Computed values

Compound	Space group	System	Theory	Direction-averaged CLTE at 300 K [ppm/K]	Grüneisen coefficient at a temperature of 300 K	Heat capacity at 300 K under constant pressure [J/(mol K)]	Entropy at 298.15 K [J/(mol K)]	measured
CuAu-ordered GaInP2	P-4m2, tetragonal	-	PET-OMAD-S (machine-learned potential)	4.675	0.606	89.68	120.52	-
rock-salt TaC	Fm-3m	at 2.5 GPa	DFT-LDA	4.971	1.952	36.92	40.74	TaC (B1, Fm-3m) at ambient pressure: heat capacity = 36.85 J/(mol K) (300 K, stoichiometric); TaC (Fm-3m) at ambient pressure: linear thermal expansion coefficient = 6.3 10⁻⁶/K (mean), standard entropy = 10.1 cal/(mol K) (S(298.15 K) - S(0 K))